According to r2SCAN, Cu5S4 (space group I-42m) has a mean discharge potential against lithium with a lower cut-off of 0.05 V of 1.52 V, a specific capacity Q for Li at potentials ≥ 0.05 V of 631 mAh/g and a volume expansion on discharge to 0.05 V vs. Li metal of 92 %.